Computed values

1. Ge2Hf3Ru3Si (P-62m): GGA-PBEsol volume of the conventional unit cell (Z = 1) 140.6 Å³
2. Ta2Ti3Mn intermetallic (R-3m): HSEsol volume of the conventional unit cell (hexagonal axes) 279.8 Å³, number of formula units Z 3, volume per atom 15.54 Å³